- Ni4Sc2SiGeC2 (Amm2): PBEsol volume of the conventional unit cell 245.1 Å³, number of formula units Z 2
- alpha-tin: PBE volume of the conventional unit cell (8 atoms) 294.5 Å³, volume per atom 36.82 Å³
- Li2TlInO4 (I-4m2): r2SCAN volume of the conventional unit cell (16 atoms) 183.7 Å³, volume per atom 11.48 Å³
- Ga4Si2TeSe (I-4): HSE06 volume of the conventional unit cell 393.3 Å³, number of formula units Z 2, volume per atom 24.58 Å³
- BaSrTe4 (P4/nbm): PBE volume of the conventional unit cell 449.0 Å³, number of formula units Z 2, volume per atom 37.42 Å³
- Ga2RuTi3Ge3 (P21): r2SCAN volume of the conventional unit cell 601.2 Å³, number of formula units Z 4, volume per atom 16.70 Å³
- HfRh2Sn2 (Pmmn): r2SCAN volume of the conventional unit cell 193.9 Å³, number of formula units Z 2
- c-indium sesquioxide: PET-OMat-S+D3(BJ) (machine-learned potential) volume of the conventional unit cell 1073 Å³, number of atoms in the cell 80
- AuCsBr3 perovskite (I4/mmm): PBE volume of the conventional unit cell (20 atoms) 743.4 Å³
- C54 titanium digermanide: r2SCAN volume of the conventional unit cell (Z = 8) 380.2 Å³, volume per atom 15.84 Å³
- BaNiGe (Pnma): r2SCAN volume of the conventional unit cell (Z = 4) 302.6 Å³
- Mn2OCl2 (F222): r2SCAN volume of the conventional unit cell 406.4 Å³, number of formula units Z 4